Computed values

Crystal	Symmetry	System	Functional	Remark	Result	observed
Mg2ZnSe2S	Cmc2_1	Se vacancy (V_Se)	DFT-HSE06	-	transition level above valence band (+2/0) 2.02 eV; transition level below conduction band (+2/0) 1.51 eV; transition level above valence band (0/-1) 3.53 eV; transition level below conduction band (0/-1) 0.01 eV	-
TlCu2SnBr8	P-1	-	r2SCAN+rVV10	-	net moment 0.00 μB per atom	-
HfZrNiSi3 (hafnium zirconium nickel silicide)	Amm2	-	DFT (LDA)	-	density of states within about 0.2 eV of the Fermi level 0.592 states/eV per atom	-
B7AsP6	R3	-	DFT-r2SCAN	-	energy of formation -0.43 eV per atom	-
intermetallic PdAu2Ag5	Pbam	-	DFT-HSE06	-	bulk modulus 109 GPa	-
PbN3Cl	P21/m	+2.4% uniaxial strain along [001], other dimensions held	DFT-HSE06	-	calculated smallest direct gap 3.861 eV	-
B2 LuZn	Pm-3m	-0.8% biaxial strain in the (001) plane	CHGNet 0.3.0 (machine-learned potential)	-	energy relative to the unstrained cell 0.444 meV/atom; mean in-plane stress, positive in tension -0.419 GPa	-
wurtzite GaN	P63mc	In on Ga's site next to interstitial Ga	DFT-r2SCAN	the host may rearrange around In_Ga–Ga_i(-1)	metastable transition level above valence band (0/-1) 2.39 eV	-
tetragonal perovskite TiSnO3	-	(100)-oriented surface, top layer half a plane of SnO, then TiO2, from the bulk band edges	DFT-r2SCAN	-	surface electron affinity 3.43 eV	-
delafossite CuCrO2(1-102) with a cubic PbSe(100) overlayer	-	-	r2SCAN+rVV10	-	work of separation 0.795 J/m²; shortest distance across 2.75 Å; interface dipole -0.363 eV	-
a-B11Co50Fe39	-	-	DFT-r2SCAN	a learned potential made the glass	harmonic heat capacity (100 K) 0.232 J/(g K); harmonic heat capacity (150 K) 0.323 J/(g K); harmonic heat capacity (200 K) 0.374 J/(g K); harmonic heat capacity (250 K) 0.404 J/(g K); harmonic heat capacity (300 K) 0.423 J/(g K); harmonic heat capacity (400 K) 0.444 J/(g K)	-
NaBa2IO6	Fm-3m	-	DFT-r2SCAN	-	electron Frohlich coupling 2.82; electron polaron binding 132 meV; electron polaron mass 0.92 m_e; hole Frohlich coupling 6.36; mean longitudinal polar phonon 45 meV	-
intermetallic ZrAu	P4/nmm	-	DFT (LDA)	-	volume 18.9 Å³ per atom	-
Bi3PSe3	P2_1/m	-	r2SCAN+rVV10	-	mean Bader charge (Bi) 1.04 e; mean Bader charge (P) -0.89 e; mean Bader charge (Se) -0.74 e	-
Ba3GaSb3	Pnma	-	r2SCAN+rVV10	-	bulk modulus 34 GPa	-
Sr0.5Pb0.5Hf0.5Ge0.5O3/NaTa0.75Nb0.25O3 interface on a (001) SrTiO3 substrate	-	-	a dielectric-dependent hybrid with spin–orbit coupling	-	hole barrier from the first layer into the second 1.037 eV; calculated first layer's gap 4.183 eV; calculated second layer's gap 4.071 eV	-
Cd3PCl3	Pm	-	DFT-r2SCAN	-	static permittivity 7.9	-
Mn3FeCo4	P4/mmm	-	PET-OMat-S (machine-learned potential)	-	volume 11.7 Å³ per atom	-
Ba3ZnB5O10(PO4)	Pmn2_1	at 600 K	DFT-r2SCAN	-	lattice thermal conductivity 1.1 W/(m K); isotopically pure lattice thermal conductivity 1.1 W/(m K); lattice thermal conductivity in 100 nm grains 1.0 W/(m K); lattice thermal diffusivity 0.40 mm²/s; isochoric heat capacity 2.75 MJ/(m³ K); heat capacity weighted anharmonic linewidth percent of frequency 6.0	-
intermetallic Ni2AgIn	P4/mmm	-	DFT-HSE06	without LO-TO splitting	top optical phonon 220 cm⁻¹	-
Y4S3	C2/m	-	DFT-r2SCAN	-	unscreened plasma energy of free electrons 2.94 eV; least unscreened plasma energy over polarisations 2.52 eV; lowest plasmon 13.27 eV; plasmonic quality −ε1/ε2 at 633 nm 0.58; sunlight absorbed by an opaque piece 41 %; daylight through a 10 nm film 39 %	-
Al7P3Bi2Sb2	R3m	-	DFT-PBEsol	-	bulk modulus 58 GPa	-
LBO (LiB3O5)	Pna21	-	HSE06+D3	-	calculated band gap 8.42 eV	band gap = 7.75 eV (298 K, direct)
intermetallic MgTaPt2	Pmm2	-	DFT-r2SCAN	-	states at Fermi level with spin-orbit coupling 0.54 per eV per atom; cohesive energy with spin-orbit coupling 5.63 eV/atom	-
Li2LaBiTe (lithium lanthanum bismuth telluride)	R-3m	neutral Te vacancy (V_Te)	r2SCAN+D4	-	change of the net moment by a vacancy 0.00 μB	-
C14H11ClN2O4S	P2_1	-	r2SCAN+rVV10	-	electrons per atom (filled shells, C 2p) 2.7; band centre from the valence band top (filled shells, C 2p) -4.55 eV; electrons per atom (filled shells, H 1s) 0.6; band centre from the valence band top (filled shells, H 1s) -5.99 eV; electrons per atom (filled shells, O 2p) 4.8; band centre from the valence band top (filled shells, O 2p) -3.46 eV	-
CsLaTe2 (cesium lanthanum telluride)	R3m	-	DFT-r2SCAN	-	calculated smallest direct gap 2.494 eV	-
Cs3RuF6	C2/m	-	DFT-r2SCAN	-	Curie temperature 0.28 K; mean field temperature 0.37 K; Curie Weiss temperature 0.37 K; magnon bandwidth 0.35 meV; spin wave stiffness 1.3 meV Å²; exchange stiffness 0.00 pJ/m	-
KNd2CuS4	Cmcm	-	DFT-r2SCAN	-	rms displacement along one axis at 298 K (K) 0.145 Å; rms displacement along one axis at 298 K (Nd) 0.086 Å; rms displacement along one axis at 298 K (Cu) 0.119 Å; rms displacement along one axis at 298 K (S) 0.097 Å	-
CmP5	P2_1/m	-	r2SCAN shifted to the HSE06 gap	-	refractive index at long wavelengths 3.45; electronic permittivity 11.9; refractive index at 589 nm 3.86; birefringence at long wavelengths 0.133; birefringence at 589 nm 0.307; onset of direct absorption at 1 per μm 1.27 eV	-
LaRh2As2 (lanthanum rhodium arsenide)	P4/nmm	-	DFT-r2SCAN	-	field gradient Vzz (La) -0.16 ×10²¹ V/m²; field gradient's asymmetry (La) 0.00; quadrupole coupling size (La) 0.810 MHz; highest NQR line (La) 0.173 MHz	-
BaLaAuSe3 (barium lanthanum gold selenide)	Cmcm	-	r2SCAN+rVV10 shifted to the HSE06 gap	-	calculated onset above band gap 0.27 eV; onset of direct absorption at 10 per μm 2.97 eV; direct absorption at 589 nm 0.00 per μm; efficiency of an ideal solar cell 0.5 μm thick by direct absorption 13.6 %	-